{"formula": "orthorhombic TiNiSi", "sg": "Pnma", "xc": "PET-OMAD-S (machine-learned potential)", "lowest optical phonon at the zone centre (negative if imaginary) [cm⁻¹]": 150.1, "mean linear thermal expansion coefficient at 300 K [10⁻⁶/K]": 8.748, "mean Grüneisen parameter at 300 K": 1.621, "heat capacity at constant pressure at 300 K [J/(mol K)]": 65.34, "entropy at 298.15 K [J/(mol K)]": 66.45}
{"formula": "amorphous hafnium lutetium silicon oxynitride (Lu/(Hf+Lu+Si) = 0.4, Si/(Hf+Lu+Si) = 0.05, N/(N+O) = 0.5)", "xc": "r²SCAN+rVV10", "remark": "a learned potential made the glass", "vibrational entropy at 300 K [k_B per atom]": 2.66, "zero-point energy [meV/atom]": 65.5}
{"formula": "monoclinic Sr2CoRhO6", "sg": "C2/m", "xc": "r²SCAN+U", "vibrational entropy (50 K) [J/(mol K)]": 15, "vibrational entropy (100 K) [J/(mol K)]": 59, "vibrational entropy (200 K) [J/(mol K)]": 152, "vibrational entropy (298 K) [J/(mol K)]": 227, "vibrational entropy (600 K) [J/(mol K)]": 383, "vibrational entropy (1000 K) [J/(mol K)]": 507}
{"formula": "MgCoGa", "sg": "Cmcm", "case": "double counting: fixed, bands: pbesol, kelvin: 600", "xc": "PBEsol+DMFT at 600 K with a fixed double counting", "magnetic ions' share of the states at the poorer edge of the gap by DMFT, taken as 0 if there is no gap or a wide band sets it [%]": 0.00, "electronic heat capacity coefficient by DMFT [mJ/(mol K²)]": 21.81}